DFT results

PBEsol predicts that In2Nb5Ta (I4/mmm) has a unit cell volume of 293.6 Å³, a number of formula units Z of 2 and a volume per atom of 18.35 Å³.

LDA predicts that Si2GeO6 (C2) has a unit cell volume (Z = 2) of 211.6 Å³ and a volume per atom of 11.75 Å³.

PBEsol0 gives TaAl2NaO6 (R-3) a unit cell volume (hexagonal axes) of 321.7 Å³, a number of formula units Z of 3 and a volume per atom of 10.72 Å³.

r2SCAN gives HfYP2 (R-3m) a unit cell volume (hexagonal axes, 12 atoms) of 240.6 Å³.

PET-OMAD-S (machine-learned potential) predicts that Ag2HgSiS3Te (Cm) has a unit cell volume of 374.0 Å³ and a number of formula units Z of 2.

PET-OMat-S (machine-learned potential) gives NiMoFe2Ta2 (C2/m) a unit cell volume (Z = 2) of 166.9 Å³.

PET-OMAD-S (machine-learned potential) gives Mo4W5 (I4/mmm) a unit cell volume (18 atoms) of 279.8 Å³.

r2SCAN predicts that C2GeSi7 (Imm2) has a unit cell volume of 321.7 Å³ and a number of atoms in the cell of 20.

r2SCAN predicts that PtCuWV (Pmmm) has a unit cell volume of 55.31 Å³ and a number of formula units Z of 1.

r2SCAN+rVV10 predicts that KSbBr4 (Pnna) has a unit cell volume of 822.5 Å³ and a number of formula units Z of 4.

r2SCANh gives In5Bi3O12 (Ia-3d) a unit cell volume of 2301 Å³ and a number of formula units Z of 8.

PBEsol predicts that phase II CsNO3 has a unit cell volume (45 atoms) of 779.4 Å³.

r2SCAN gives ZnHg2Se3 (Imm2) a unit cell volume (Z = 2) of 324.2 Å³.

r2SCAN predicts that Ta4Ge (P21/m) has a unit cell volume of 696.8 Å³, a number of atoms in the cell of 40 and a volume per atom of 17.42 Å³.

PET-OMAD-S (machine-learned potential) predicts that CdS (R3m) has a unit cell volume (hexagonal axes, Z = 9) of 445.5 Å³.

PBEsol predicts that RhMnP (P-62m) has a unit cell volume of 114.7 Å³, a number of formula units Z of 3 and a volume per atom of 12.74 Å³.

SevenNet-0 (machine-learned potential) predicts that PdPtGe2 (Pmn21) has a unit cell volume of 133.6 Å³ and a number of formula units Z of 2.

r2SCAN predicts that Ta2Sr2O7 (P21/c) has a unit cell volume (Z = 4) of 613.8 Å³.

PBEsol gives NbSc2PbO6 (R32) a unit cell volume (hexagonal axes) of 379.8 Å³ and a number of atoms in the cell of 30.

r2SCAN+rVV10 predicts that Cs2TeI4 (P4/mmm) has a unit cell volume of 357.1 Å³ and a number of formula units Z of 1.

PET-OMat-S (machine-learned potential) predicts that In2AlN3 (Imm2) has a unit cell volume of 168.5 Å³ and a number of atoms in the cell of 12.

PET-OMat-S (machine-learned potential) predicts that Pd4CaGe2 (P42/mnm) has a unit cell volume (Z = 2) of 247.1 Å³.

PBEsol+D4 gives wurtzite GaN (P63mc) a unit cell volume (4 atoms) of 44.72 Å³.

r2SCAN+U gives MgMn2P2O8F2 (P1) a unit cell volume of 172.8 Å³ and a number of atoms in the cell of 15.

r2SCAN+rVV10 gives rock-salt PbTe (Fm-3m) a unit cell volume (Z = 4) of 274.7 Å³ and a volume per atom of 34.34 Å³.

r2SCAN predicts that cubic inverse perovskite Ca3SiO has a unit cell volume (5 atoms) of 104.3 Å³ and a volume per atom of 20.86 Å³.

rev-vdW-DF2 gives SbTe2 (P-3m1) a unit cell volume (3 atoms) of 95.58 Å³ and a volume per atom of 31.86 Å³.

PBEsol predicts that Au7Pd2In2 (C2/m) has a unit cell volume (Z = 2) of 404.7 Å³ and a volume per atom of 18.39 Å³.

r2SCAN+D4 gives Sb4SeTe5 (C2/m) a unit cell volume of 643.9 Å³ and a number of atoms in the cell of 20.

r2SCAN predicts that Li2SiF6 (P321) has a unit cell volume of 260.1 Å³ and a number of atoms in the cell of 27.

r2SCAN+SOC predicts that InBaSr2 (P4mm) has a unit cell volume (4 atoms) of 189.3 Å³ and a volume per atom of 47.32 Å³.

rVV10 gives SAt (P-1) a unit cell volume of 152.7 Å³ and a number of atoms in the cell of 4.